Calculated properties

With r2SCAN+rVV10 with HSE06 band edges, we obtain for Si3N4 (10−10) (β-silicon nitride type) covered by Ag (111) an electron barrier of 3.97 eV. With r2SCAN+rVV10, we obtain for EuSnI4 (C2/m) an energy above hull of 5 meV/atom, a cohesive energy of 3.13 eV/atom, a density of 5.11 g/cm³ and a formation energy with spin-orbit coupling of -1.163 eV/atom. With r2SCAN shifted to the HSE06 gap, we obtain for SnO (tin(II) oxide) (P2_12_12_1) a calculated onset above band gap of 0.35 eV, a direct absorption at 589 nm of 9.8 per μm and an efficiency of an ideal solar cell 0.5 μm thick by direct absorption of 24.2 %. With r2SCAN+rVV10, we obtain for HoIS (Pmmn) a mean electron effective mass of 0.90 electron masses. With OFR2, we obtain for Fe2Si (P-3m1) (+0.8% uniaxial strain along [0001]) a net magnetic moment of 0.67 μB per atom. Calculations on Bi_Ba in rhombohedral Ba2BiO6Sb with r2SCAN with HSE06 band edges (remark: further charges may be stable) yield a unpaired electrons (charge +1) of 0.00 and a unpaired electrons (charge 0) of 1. With r2SCAN+rVV10, we obtain for C16H13NO2S (Cc) a quadrupole coupling size (S) of 38.9 MHz and a highest NQR line (S) of 21.3 MHz. With HSE06, we obtain for Zn3Hg2S4Se (I-4m2) a volume of 22.8 Å³ per atom. Calculations on electrons in RbAl(SO4)2 (P-3m1) with r2SCAN + SOC yield a highest power factor over relaxation time (300 K) of 3.0 ×10¹⁰ W/(m K² s), a highest power factor over relaxation time (600 K) of 8.4 ×10¹⁰ W/(m K² s) and a highest power factor over relaxation time (900 K) of 15 ×10¹⁰ W/(m K² s). With r²SCAN, we obtain for Na2Ag2CuCl6 (C2/m) a net magnetic moment of 0.00 μB per atom. Calculations on Sr2CaYTe4 (P2/m) with r2SCAN+rVV10 yield a mean Bader basin volume (Sr) of 20.2 Å³, a mean Bader basin volume (Ca) of 14.7 Å³, a mean Bader basin volume (Y) of 17.6 Å³ and a mean Bader basin volume (Te) of 48.1 Å³. With r2SCAN+rVV10, we obtain for MoS2 (R3m) an exfoliation energy of 22.3 meV/Å², an exfoliation energy of 65 meV/atom, a layer ionisation energy of 6.15 eV and a layer electron affinity of 4.41 eV. With B3LYP, we obtain for KSi2P3 (C2/c) a lattice constant a of 10.302 Å, a lattice constant b of 10.302 Å, a lattice constant c of 21.483 Å and a cell angle β of 96.88 degrees. With r2SCAN+rVV10, we obtain for CuRbTe4Y2 (Cmcm) a mean Bader charge (Rb) of 0.78 e, a mean Bader charge (Y) of 1.86 e, a mean Bader charge (Cu) of 0.19 e and a mean Bader charge (Te) of -1.17 e. Calculations on amorphous Ni62N23Mo15 with r²SCAN (remark: a learned potential made the glass) yield a harmonic heat capacity (500 K) of 0.433 J/(g K) and a harmonic heat capacity (600 K) of 0.442 J/(g K). With HSE06, we obtain for Ga4SeSi2Te (I-4) (at p = 2 GPa) a lattice constant a of 5.745 Å, a lattice constant c of 11.55 Å, a density of 4.718 g/cm³, a mean distance to the nearest neighbour of 2.434 Å, a shortest distance from Si to its first shell of neighbours of 2.368 Å and a longest distance from Si to its first shell of neighbours of 2.388 Å.